First-principles data

WNi2Cu (P4/mmm) was studied in r2SCAN, where its partial DOS of W 5d states at E_F per eV and W atom equals 0.63, its partial DOS of Ni 3d states at E_F per eV and Ni atom equals 0.55 and its partial DOS of Cu 3d states at E_F per eV and Cu atom equals 0.10. tetragonal CaScZn2 (P4/mmm, #123) was studied in r2SCAN, where its partial DOS of Ca 3d states at E_F per eV and Ca atom equals 0.37, its partial DOS of Sc 3d states at E_F per eV and Sc atom equals 0.78 and its partial DOS of Zn 3d states at E_F per eV and Zn atom equals 0.007. Within r2SCAN, hexagonal YRhSn (P-62m, #189) is found to have a partial DOS of Y 4d states at E_F per eV and Y atom of 0.58, a partial DOS of Rh 4d states at E_F per eV and Rh atom of 0.49, a partial DOS of Sn 5s states at E_F per eV and Sn atom of 0.014 and a partial DOS of Sn 5p states at E_F per eV and Sn atom of 0.56. Y4Ru7Ge6 (Im-3m) was studied in r2SCAN, where its partial DOS of Y 4d states at E_F per eV and Y atom equals 0.21, its partial DOS of Ru 4d states at E_F per eV and Ru atom equals 1.04, its partial DOS of Ge 4s states at E_F per eV and Ge atom equals 0.018 and its partial DOS of Ge 4p states at E_F per eV and Ge atom equals 0.25. monoclinic La2RhGe (P21/m, #11) was studied in r2SCAN, where its partial DOS of La 5d states at E_F per eV and La atom equals 0.60, its partial DOS of La 4f states at E_F per eV and La atom equals 0.065, its partial DOS of Rh 4d states at E_F per eV and Rh atom equals 0.27, its partial DOS of Ge 4s states at E_F per eV and Ge atom equals 0.023 and its partial DOS of Ge 4p states at E_F per eV and Ge atom equals 0.40. orthorhombic EuNiIn2 (Cmcm, #63) was studied in r2SCAN, where its partial DOS of Eu 5d states at E_F per eV and Eu atom equals 0.48, its partial DOS of Eu 4f states at E_F per eV and Eu atom equals 0.96, its partial DOS of Ni 3d states at E_F per eV and Ni atom equals 0.42, its partial DOS of In 5s states at E_F per eV and In atom equals 0.046 and its partial DOS of In 5p states at E_F per eV and In atom equals 0.40. Within r2SCAN, orthorhombic MgPd2Ga5 (Immm, #71) is found to have a partial DOS of Pd 4d states at E_F per eV and Pd atom of 0.17, a partial DOS of Ga 4s states at E_F per eV and Ga atom of 0.088 and a partial DOS of Ga 4p states at E_F per eV and Ga atom of 0.27. Within r2SCAN, K2Ni2PuS4 (C2/m) is found to have a partial DOS of Ni 3d states at E_F per eV and Ni atom of 0.70, a partial DOS of Pu 6d states at E_F per eV and Pu atom of 0.13, a partial DOS of Pu 5f states at E_F per eV and Pu atom of 2.01 and a partial DOS of S 3p states at E_F per eV and S atom of 0.096. Within r2SCAN, tetragonal FeNiGe4 (I4/mcm, #140) is found to have a partial DOS of Fe 3d states at E_F per eV and Fe atom of 0.65, a partial DOS of Ni 3d states at E_F per eV and Ni atom of 0.39, a partial DOS of Ge 4s states at E_F per eV and Ge atom of 0.039 and a partial DOS of Ge 4p states at E_F per eV and Ge atom of 0.18. Within r2SCAN, cubic HfTi3C4 (Pm-3m, #221) is found to have a partial DOS of Hf 5d states at E_F per eV and Hf atom of 0.061, a partial DOS of Ti 3d states at E_F per eV and Ti atom of 0.12 and a partial DOS of C 2p states at E_F per eV and C atom of 0.12. Within r2SCAN, tetragonal WPd12Sn3 (P4/mmm, #123) is found to have a partial DOS of W 5d states at E_F per eV and W atom of 1.45, a partial DOS of Pd 4d states at E_F per eV and Pd atom of 0.20, a partial DOS of Sn 5s states at E_F per eV and Sn atom of 0.017 and a partial DOS of Sn 5p states at E_F per eV and Sn atom of 0.34. Within r2SCAN, orthorhombic Sc4PdAu3 (Pmmm, #47) is found to have a partial DOS of Sc 3d states at E_F per eV and Sc atom of 0.77, a partial DOS of Pd 4d states at E_F per eV and Pd atom of 0.21 and a partial DOS of Au 5d states at E_F per eV and Au atom of 0.098. tetragonal TaV2AuN (P4/mmm, #123) was studied in r2SCAN, where its partial DOS of Ta 5d states at E_F per eV and Ta atom equals 0.65, its partial DOS of V 3d states at E_F per eV and V atom equals 0.79, its partial DOS of Au 5d states at E_F per eV and Au atom equals 0.14 and its partial DOS of N 2p states at E_F per eV and N atom equals 0.089. Within r2SCAN, orthorhombic SrLaCu3 (Cmcm, #63) is found to have a partial DOS of Sr 4d states at E_F per eV and Sr atom of 0.74, a partial DOS of La 5d states at E_F per eV and La atom of 1.23, a partial DOS of La 4f states at E_F per eV and La atom of 0.12 and a partial DOS of Cu 3d states at E_F per eV and Cu atom of 0.068. Within r2SCAN, tetragonal Sc5Cu4Zn (P4/mmm, #123) is found to have a partial DOS of Sc 3d states at E_F per eV and Sc atom of 0.81, a partial DOS of Cu 3d states at E_F per eV and Cu atom of 0.11 and a partial DOS of Zn 3d states at E_F per eV and Zn atom of 0.014. monoclinic Ga5Al7 (C2/m, #12) was studied in r2SCAN, where its partial DOS of Ga 4s states at E_F per eV and Ga atom equals 0.11, its partial DOS of Ga 4p states at E_F per eV and Ga atom equals 0.24 and its partial DOS of Al 3p states at E_F per eV and Al atom equals 0.23. Within r2SCAN, tetragonal Fe4Pt5Al (P4/mmm, #123) is found to have a partial DOS of Fe 3d states at E_F per eV and Fe atom of 0.75, a partial DOS of Pt 5d states at E_F per eV and Pt atom of 0.19 and a partial DOS of Al 3p states at E_F per eV and Al atom of 0.16. Within r2SCAN+U, rock-salt CeO is found to have a partial DOS of Ce 5d states at E_F per eV and Ce atom of 0.55, a partial DOS of Ce 4f states at E_F per eV and Ce atom of 0.33 and a partial DOS of O 2p states at E_F per eV and O atom of 0.039. Within r2SCAN, monoclinic Hf8C4N3 (C2/m, #12) is found to have a partial DOS of Hf 5d states at E_F per eV and Hf atom of 0.30, a partial DOS of C 2p states at E_F per eV and C atom of 0.095 and a partial DOS of N 2p states at E_F per eV and N atom of 0.082. Rh2IrZn5 (I4/mmm) was studied in r2SCAN, where its partial DOS of Rh 4d states at E_F per eV and Rh atom equals 0.40, its partial DOS of Ir 5d states at E_F per eV and Ir atom equals 0.36 and its partial DOS of Zn 3d states at E_F per eV and Zn atom equals 0.014. Within r2SCAN, orthorhombic Ba6Ag5Zn (Cmmm, #65) is found to have a partial DOS of Ba 5d states at E_F per eV and Ba atom of 1.26, a partial DOS of Ag 4d states at E_F per eV and Ag atom of 0.038 and a partial DOS of Zn 3d states at E_F per eV and Zn atom of 0.007. Within r2SCAN, monoclinic Ni8Pt2Sb (C2/m, #12) is found to have a partial DOS of Ni 3d states at E_F per eV and Ni atom of 1.30, a partial DOS of Pt 5d states at E_F per eV and Pt atom of 0.69, a partial DOS of Sb 5s states at E_F per eV and Sb atom of 0.077 and a partial DOS of Sb 5p states at E_F per eV and Sb atom of 0.27. Within r2SCAN, YCm5N6 (C2/m) is found to have a partial DOS of Y 4d states at E_F per eV and Y atom of 0.055, a Cm 6d partial density of states at the Fermi level per eV per Cm atom of 0.057, a Cm 5f partial density of states at the Fermi level per eV per Cm atom of 0.036 and a partial DOS of N 2p states at E_F per eV and N atom of 0.074. Within r2SCAN, orthorhombic Y3Ni2Sn7 (Cmmm, #65) is found to have a partial DOS of Y 4d states at E_F per eV and Y atom of 0.37, a partial DOS of Ni 3d states at E_F per eV and Ni atom of 0.28, a partial DOS of Sn 5s states at E_F per eV and Sn atom of 0.052 and a partial DOS of Sn 5p states at E_F per eV and Sn atom of 0.19.